DFT results

Li6SiWS8 (No. 111) | RPBE | volume of the unit cell 467.0 Å³ | number of atoms in the cell 16
BeMgGe2As4 (No. 82) | HSE06 | volume of the unit cell 354.6 Å³ | number of formula units Z 2
Bi3CuO6 (No. 10) | PBEsol | volume of the unit cell (Z = 1) 143.5 Å³
3R-molybdenum diselenide | rev-vdW-DF2 | volume of the unit cell (hexagonal axes, Z = 3) 185.0 Å³ | volume per atom 20.55 Å³
SnAgSb (No. 216) | r2SCAN+rVV10 | volume of the unit cell (12 atoms) 310.3 Å³
K3PS3 (No. 160) | HSE06 | volume of the unit cell (hexagonal axes) 592.9 Å³ | number of atoms in the cell 21
GaIn5AsPSb4 (No. 8) | PET-MAD-S 1.6 (machine-learned potential) | volume of the unit cell (Z = 2) 745.9 Å³
NiLaSb (No. 216) | r2SCAN | volume of the unit cell 287.9 Å³ | number of atoms in the cell 12